DFT results

LaScCu₂Sn₂ [P3̄m1] by r²SCAN -> plasma frequency ωp 2.68 eV, vF,rms 4.10 ×10⁵ m/s, figure of merit ρ0λ 31.2 ×10⁻¹⁶ Ω m², smallest principal plasma frequency 1.79 eV, maximum plasma frequency 3.03 eV, resistivity × MFP along the best axis 25.9 ×10⁻¹⁶ Ω m²
strontium orthosilicate [I4/mmm] by GGA-PBEsol -> θD from the mean sound velocity 575.9 K
Mn₃I₇Br [P3m1] by r2SCAN+U+rVV10 -> manganese site moment 4.43 μ_B, bromine site moment 0.06 μ_B
Ag₂Au₈In₃ [C2/m] by r²SCAN -> total DOS at the Fermi energy calculated with SOC 0.34 per eV per atom
chalcopyrite BeSiAs₂ by HSE06+SOC -> Seebeck coefficient along a at zero doping and T = 900 K -61 μV K⁻¹, Seebeck coefficient along c at zero doping and T = 900 K -55 μV K⁻¹
Zn₂SeS [R3m], free holes by r2SCAN+SOC -> S at carrier concentration 1e+18 cm⁻³ and T = 300 K 432 μV K⁻¹, S at carrier concentration 1e+19 cm⁻³ and T = 300 K 244 μV K⁻¹, S at carrier concentration 1e+20 cm⁻³ and T = 300 K 114 μV K⁻¹, S at carrier concentration 1e+21 cm⁻³ and T = 300 K 45 μV K⁻¹
AgCr(PO₄)₂ [P1̄], 600 K by r2SCAN+U -> median group velocity of heat-carrying phonons along the direction of lowest thermal conductivity 1.6 km/s, median phonon lifetime (heat-carrying modes, minimum-κ direction) 2.8 ps
PbCo₃(CO₃)₄ [R32] by r2SCAN+U -> formation energy -1.5 eV per atom
Sr₂Au₄SnSi₃ [P4̄m2] by r²SCAN -> calculated density 9.13 g/cm3
Mg2PdPt [Cmmm] by r²SCAN -> electron occupation of the 4d subshell per palladium atom 9.6, mean energy of the filled palladium 4d states measured from the Fermi level -3.23 eV, electron occupation of the 5d subshell per platinum atom 9.4, mean energy of the filled platinum 5d states measured from the Fermi level -3.42 eV
LiLu2OsO6 [P21/c] by r²SCAN -> Vzz(Li) 0.065 ×10²¹ V/m², ηQ(Li) 0.48, magnitude of the Li quadrupole coupling constant 0.063 MHz, highest Li NQR frequency 0.033 MHz, Vzz(Lu) -21.4 ×10²¹ V/m², ηQ(Lu) 0.81
Sr₃Ca₄Mg [P4/mmm] by r²SCAN -> plasma frequency ωp 3.35 eV, vF,rms 4.01 ×10⁵ m/s, figure of merit ρ0λ 19.2 ×10⁻¹⁶ Ω m², smallest principal plasma frequency 3.08 eV, maximum plasma frequency 3.48 eV, resistivity × MFP along the best axis 18.4 ×10⁻¹⁶ Ω m²
LuH2S2Cl [P21/m] by PET-MAD-S 1.6 (machine-learned potential) -> formation energy -1.3 eV per atom
Sr₂Pd₁₂Cu₅ [R3̄m] by r²SCAN -> small-sphere absorption in water over the 400–700 nm range 18 μm²/μm³, small-sphere absorption in water over the 700–1350 nm range 5.9 μm²/μm³
SrCa₂Se₃ [Immm] by r2SCAN+rVV10 -> elastic modulus c44 26.5 GPa, elastic modulus c55 49.7 GPa, elastic modulus c66 26.7 GPa
CaAlTaO5 [C2/c], La on Ca's site, in the growth that favours it most by r2SCAN with HSE06 band edges (remark: further charges may be stable) -> formation energy E_f of the defect with charge +1 for a Fermi level at the top of the valence band -4.18 eV, formation energy E_f of the defect with charge 0 for a Fermi level at the top of the valence band 0.62 eV
Ag₂Ge₃Te₄ [C2/m] by r2SCAN+rVV10 -> incompressibility 36 GPa
SrPdPuS₃ [P2₁/m] by r²SCAN -> magnetic polarization J 0.37 T, Fermi-level spin polarization 87 %
FeTeS [Pmn2₁] by r²SCAN -> electron mass parallel to the b-axis 0.92 m0, effective mass of electrons along the crystallographic c axis 1.1 m0, effective mass of electrons along the crystallographic a axis 1.6 m0
La₂PbI₂ [R3̄m], 2D sheet, 2-layer slab by HSE06+D3 -> average nearest-neighbor distance 3.264 angstrom, thickness t measured between outermost atomic centres 18.43 angstrom, average interlayer distance d 10.93 angstrom
Mg8Ti3TaCO7N4 [P63mc] by r²SCAN -> magnetic moment 0.0 μB per atom
AgSb₂S₄ [C2/c] by r²SCAN -> Vzz(Ag) -1.12 ×10²¹ V/m², ηQ(Ag) 0.66
Mn₂RuN [R3m] by r²SCAN -> elastic modulus c11 305 GPa, elastic modulus c12 79.1 GPa, elastic modulus c13 98.2 GPa, elastic modulus c33 369 GPa, elastic modulus c44 99.9 GPa, elastic modulus c14 -7.5 GPa
Hf2CSe [P63/mmc] by r²SCAN -> cell volume per atom 16 Å3/atom
M'-yttrium tantalate, Cd_Y center, 1 in every 4 substituted by HSE (remark: doubtful: it includes the strain energy of another functional's geometry) -> ΔE_sub 9.9 eV
TaS₂(0001) (P6₃/mmc) contact to ZrSe₂(0001) (P3̄m1) by r2SCAN+rVV10 with HSE06 band edges (remark: this method failed a lab check: a barrier's change between two metals on one substrate) -> Schottky barrier height for electrons 0.79 eV, Schottky barrier height for holes 0.05 eV
Mg₃Y₃PdCu₂ [P6̄2m], (101̄0)-oriented surface, 12.8 Å thin film by r²SCAN -> work function φ 3.1 eV
K2NaO(NO2) [I4cm] by r²SCAN -> magnitude of the Na quadrupole coupling constant 13.0 MHz, highest Na NQR frequency 6.49 MHz, Vzz(N) -11.3 ×10²¹ V/m², ηQ(N) 0.22, magnitude of the N quadrupole coupling constant 5.59 MHz, highest N NQR frequency 4.50 MHz
Cs₃Pm₂DySe₆ [C2/m] by r2SCAN+rVV10 -> effective mass of electrons along the crystallographic a axis 0.44 m0, electron mass parallel to the b-axis 0.44 m0, effective mass of electrons along the ab-plane normal 0.59 m0
LiAg₃Ni₂O₆ [C2/m], temperature: 600, bands: hse06, carriers: electrons, doping: 19 by AMSET without the carriers' screening of phonons (r2SCAN's bands fitted to HSE06's, with spin-orbit coupling) -> S (AMSET, ne = 10¹⁹ cm⁻³, T = 600 K) -377 μV K⁻¹, maximum n-type power factor at 600 K (AMSET) 28.8 μW/(cm K²), n-type PF_max at 600 K (AMSET, best axis) 37.9 μW/(cm K²), thermoelectric power factor (PF) anisotropy ratio, best/worst axis, with electron doping optimised for the best axis (AMSET, T = 600 K) 2.6, peak n-type ZT at 600 K with an assumed lattice thermal conductivity 1.01
InSe(0001) (R3m) covered by BaMg₂Bi₂(0001) (P3̄m1) by r2SCAN+rVV10 -> interface separation energy 0.36 J/m^2, closest atomic contact across the interface 2.98 angstrom
Al0.3125Ga0.6875As0.6875Sb0.3125/Al0.3125Ga0.6875As on GaAs(001) by HSE06+SOC -> CBO (Al₀.₃₁₂₅Ga₀.₆₈₇₅As relative to Al₀.₃₁₂₅Ga₀.₆₈₇₅As₀.₆₈₇₅Sb₀.₃₁₂₅) -0.0953 eV, VBO (Al₀.₃₁₂₅Ga₀.₆₈₇₅As₀.₆₈₇₅Sb₀.₃₁₂₅ relative to Al₀.₃₁₂₅Ga₀.₆₈₇₅As) 0.514 eV, theoretical energy gap of Al₀.₃₁₂₅Ga₀.₆₈₇₅As₀.₆₈₇₅Sb₀.₃₁₂₅ 1.30 eV, theoretical energy gap of Al₀.₃₁₂₅Ga₀.₆₈₇₅As 1.72 eV